compound & space group & functional & conventional cell volume (hexagonal axes, Z = 3) [Å³] \\
\hline
Ba2Au6ZnGa & R-3m & r2SCAN & 730.5 \\